## ThCr2Si2-type Co2SmSi2
PBEsol+DMFT results
remark: 4f levels left out
calculated bandgap energy: 0.00 eV

## SnGaInCdAs4 [I-4]
HSE06 results
calculated bandgap energy: 0.47 eV

## AlPtNiTi [F-43m], under an applied pressure of 8 GPa
HSE06 results
calculated bandgap energy: 0.00 eV

## Sn4Ag3 [R-3m]
r2SCAN results
calculated bandgap energy: 0.00 eV